DFT results

With r²SCAN, we obtain for AlSb:Si (N_Si = 10^18.7 cm⁻³, T_growth = 525 °C, anion share = 0.4) (remark: in holes, at the solubility limit) a base-10 logarithm of the doping limit per cm³ of 18.32.